First-principles data

We ran the relaxation of a second structure type (r2SCAN) on tetragonal AgInSe<sub>2</sub> and found that its computed change of the functional's gap to the α-NaFeO2-type form is -0.39 eV and its change of volume to the α-NaFeO2-type form is -19.7 %.